Computed values

## ScOF (P21/c)
r²SCAN results
E_f: -4.01 eV/atom

## Ag7S5 (C2/m)
r²SCAN results
E_f: -0.05 eV/atom

## V-Mo compound V15Mo (Cmmm)
r²SCAN results
E_f: -0.02 eV/atom

## U3TiSb5 (uranium titanium antimonide) (P6_3/mcm)
r²SCAN+rVV10 results
E_f: -0.68 eV/atom

## MnSb3 (manganese antimonide) (Im-3)
r²SCAN results
E_f: -0.06 eV/atom

## Ti6Ga2As (P-62m)
PET-OMAD-S (machine-learned potential) results
E_f: -0.58 eV/atom

## Y2NbVO8 (yttrium niobium vanadium oxide) (I-4m2)
HSE06 results
E_f: -3.24 eV/atom

## Cs2NaAl3F12 (cesium sodium aluminum fluoride) (R-3m)
r²SCAN results
E_f: -3.67 eV/atom

## Sc-Ta-Mn compound ScTa3Mn8 (Cm)
r²SCAN results
E_f: -0.06 eV/atom

## In3TaO6 (indium tantalum oxide) (P312)
r²SCAN results
E_f: -2.10 eV/atom

## MoW3 (Immm)
RPA@r²SCAN results
E_f: 0.01 eV/atom

## GeO4Pb (I4_1md)
r²SCAN+rVV10 results
E_f: -1.37 eV/atom

## ordered Ba0.5Sr0.5PtSn3 (Amm2)
TM results
remark: doubtful: it includes the strain energy of another functional's geometry
E_f: -0.71 eV/atom

## Y5Sn2Sb2 (Cmce)
r²SCAN+rVV10 results
E_f: -1.12 eV/atom

## Pt6Si5 (platinum silicide) (P2_1/m)
r²SCAN results
E_f: -0.71 eV/atom

## Zn2SnSe4 (I-4)
LDA results
remark: doubtful: it includes the strain energy of another functional's geometry
E_f: -0.48 eV/atom